{"compound": "intermetallic YNi9Cu2", "space_group": "#127", "method": "DFT-r2SCAN", "Y magnetic moment [Bohr magnetons]": -0.08}
{"compound": "Li2NiRhO4", "space_group": "P2/m", "method": "r2SCAN+U", "Ni magnetic moment [Bohr magnetons]": 1.55, "Rh magnetic moment [Bohr magnetons]": -0.39}
{"compound": "intermetallic VCo15Ni4", "space_group": "#123", "method": "DFT-r2SCAN", "V magnetic moment [Bohr magnetons]": -1.32}
{"compound": "TiMn3Ga2C2", "space_group": "P3m1", "method": "DFT-r2SCAN", "Ti magnetic moment [Bohr magnetons]": 0.15}
{"compound": "platinum chromium oxide (Pt3CrO8)", "space_group": "#186", "method": "DFT-r2SCAN", "Pt magnetic moment [Bohr magnetons]": -0.04, "Cr magnetic moment [Bohr magnetons]": 2.02}
{"compound": "intermetallic Fe2Rh3Cu", "space_group": "#123", "method": "DFT-r2SCAN", "Fe magnetic moment [Bohr magnetons]": 3.41, "Cu magnetic moment [Bohr magnetons]": 0.08}
{"compound": "Ti3AuIn2", "space_group": "P4/mmm", "method": "DFT-r2SCAN", "Au magnetic moment [Bohr magnetons]": 0.05}
{"compound": "CsRu(NH3)6(ClO4)2Cl2", "space_group": "R-3", "method": "r2SCAN+rVV10", "Ru magnetic moment [Bohr magnetons]": 0.72}
{"compound": "Bi3CmO6", "space_group": "#146", "method": "DFT-r2SCAN", "magnetic moment per Cm site [Bohr magnetons]": 6.38}
{"compound": "nickel iridium oxide (NiIr2O6)", "space_group": "#136", "method": "r2SCAN+U", "Ni magnetic moment [Bohr magnetons]": 1.60}
{"compound": "Na2MnTi2Se6", "space_group": "C2/m", "method": "DFT-r2SCAN", "Mn magnetic moment [Bohr magnetons]": 4.28, "Ti magnetic moment [Bohr magnetons]": 0.18}
{"compound": "rubidium calcium uranium oxide (Rb3Ca2UO6)", "space_group": "#12", "method": "r2SCAN+U", "U magnetic moment [Bohr magnetons]": 0.91}